Computed values

Within r2SCAN+rVV10, F11 P1 Pb3 (P1) is found to have a crystallographic density Dx of 6.83 g/cm^3 and an E_coh of 4.24 eV per atom.
HgIBr (Cmc21) was studied in PBE, where its crystallographic density Dx equals 4.97 g/cm^3, its ΔE vs. competing phases equals 8 meV atom⁻¹ and its E_coh equals 1.35 eV per atom.
Within r2SCAN+rVV10, In1 Sb1 Te1 Zn1 (R3m) is found to have a crystallographic density Dx of 5.64 g/cm^3, a ΔE vs. competing phases of 43 meV atom⁻¹ and an E_coh of 2.73 eV per atom.
Within r²SCAN, yttrium nickel boride (YNi4B4) (P42/nmc) is found to have a crystallographic density Dx of 6.91 g/cm^3, a ΔE vs. competing phases of 51 meV atom⁻¹, an E_coh of 5.73 eV per atom and a total DOS at the Fermi energy of 0.60 per eV per atom.
lutetium rhodium germanide (Lu4Rh7Ge6) (Im-3m) was studied in PBE, where its crystallographic density Dx equals 10.70 g/cm^3, its ΔE vs. competing phases equals -68 meV atom⁻¹, its E_coh equals 5.58 eV per atom and its total DOS at the Fermi energy equals 0.48 per eV per atom.
L12 ScIr3 (Pm-3m) was studied in PBE, where its crystallographic density Dx equals 16.85 g/cm^3, its ΔE vs. competing phases equals -41 meV atom⁻¹, its E_coh equals 7.13 eV per atom and its total DOS at the Fermi energy equals 1.17 per eV per atom.
F6 Pb1 Si1 (F-43m) was studied in PBE, where its crystallographic density Dx equals 4.84 g/cm^3, its ΔE vs. competing phases equals 19 meV atom⁻¹ and its E_coh equals 4.67 eV per atom.
platinum bismuth antimonide (Pt2BiSb) (P-6m2) was studied in r²SCAN, where its crystallographic density Dx equals 13.61 g/cm^3, its ΔE vs. competing phases equals 22 meV atom⁻¹, its E_coh equals 4.39 eV per atom and its total DOS at the Fermi energy equals 0.46 per eV per atom.
H2 O3 V1 (C2/c) was studied in r2SCAN+rVV10, where its crystallographic density Dx equals 3.36 g/cm^3 and its E_coh equals 4.90 eV per atom. When H2 O3 V1 (C2/c) is measured, the density is 3.24 g/cm³ (duttonite).
Within r²SCAN, the V-Ga compound VGa (Pmma) is found to have a crystallographic density Dx of 6.95 g/cm^3, a ΔE vs. competing phases of 59 meV atom⁻¹, an E_coh of 4.00 eV per atom and a total DOS at the Fermi energy of 0.66 per eV per atom.
Ba1 O8 Sc2 Si2 (R-3) was studied in r²SCAN, where its crystallographic density Dx equals 3.95 g/cm^3, its ΔE vs. competing phases equals 107 meV atom⁻¹ and its E_coh equals 6.59 eV per atom.
AgMo6Se8 (R-3) was studied in r²SCAN, where its crystallographic density Dx equals 6.94 g/cm^3, its E_coh equals 4.35 eV per atom and its total DOS at the Fermi energy equals 0.679 per eV per atom.
Within r2SCAN+U, titanium fluoride (Ti7F27) (P1) is found to have a crystallographic density Dx of 2.31 g/cm^3 and a ΔE vs. competing phases of 16 meV atom⁻¹.
hcp Pb (P63/mmc) was studied in PBE, where its crystallographic density Dx equals 10.81 g/cm^3, its ΔE vs. competing phases equals 17 meV atom⁻¹, its E_coh equals 2.93 eV per atom and its total DOS at the Fermi energy equals 0.57 per eV per atom. Experiment gives Pb (Fm-3m) a density of 11.34 g/cm³ (at STP). Experiment gives Pb (fcc, Fm-3m) a cohesive energy of 2.03 eV per atom.
Within r²SCAN, scandium titanium iron silicide (ScTiFe4Si4) (Pmc21) is found to have a crystallographic density Dx of 5.60 g/cm^3, a ΔE vs. competing phases of 6 meV atom⁻¹, an E_coh of 5.14 eV per atom and a total DOS at the Fermi energy of 0.29 per eV per atom.
L12 Zr3Al was studied in r²SCAN, where its crystallographic density Dx equals 5.95 g/cm^3, its ΔE vs. competing phases equals -11 meV atom⁻¹, its E_coh equals 5.47 eV per atom and its total DOS at the Fermi energy equals 0.68 per eV per atom. Experimentally, it has a density of 5.971 g/cm³ (X-ray density).
the Ac-Ni-Bi compound AcNi2Bi2 (P4/nmm) was studied in r²SCAN, where its crystallographic density Dx equals 11.02 g/cm^3, its ΔE vs. competing phases equals 103 meV atom⁻¹, its E_coh equals 3.89 eV per atom and its total DOS at the Fermi energy equals 0.44 per eV per atom.
NaBP2O7 (Pcca) was studied in r²SCAN, where its crystallographic density Dx equals 2.22 g/cm^3, its ΔE vs. competing phases equals 36 meV atom⁻¹ and its E_coh equals 5.49 eV per atom.
Na2ThF6 (P321) was studied in r²SCAN, where its crystallographic density Dx equals 5.54 g/cm^3, its ΔE vs. competing phases equals -34 meV atom⁻¹ and its E_coh equals 5.32 eV per atom.
the Ni-Zn compound Ni3Zn5 (Cmmm) was studied in r²SCAN, where its crystallographic density Dx equals 8.64 g/cm^3, its ΔE vs. competing phases equals 27 meV atom⁻¹, its E_coh equals 2.86 eV per atom and its total DOS at the Fermi energy equals 0.42 per eV per atom.
Within r²SCAN, MgOsSi (P4/nmm) (no spin) is found to have a crystallographic density Dx of 8.00 g/cm^3, an E_coh of 5.15 eV per atom and a total DOS at the Fermi energy of 0.32 per eV per atom.
Within r²SCAN, Ba2Pd3Tl (R-3m) is found to have a crystallographic density Dx of 9.24 g/cm^3, a ΔE vs. competing phases of 108 meV atom⁻¹, an E_coh of 3.59 eV per atom and a total DOS at the Fermi energy of 0.60 per eV per atom.
B1 Cs1 O2 (R-3c) was studied in r2SCAN+rVV10, where its crystallographic density Dx equals 4.00 g/cm^3, its ΔE vs. competing phases equals -40 meV atom⁻¹ and its E_coh equals 5.66 eV per atom. When B1 Cs1 O2 (cubic) is measured, the density is 3.7 g/cm³ (approximate).
zirconium manganese germanide (Zr5MnGe3) (P-62m) was studied in r²SCAN, where its crystallographic density Dx equals 7.09 g/cm^3, its E_coh equals 5.43 eV per atom and its total DOS at the Fermi energy equals 0.449 per eV per atom.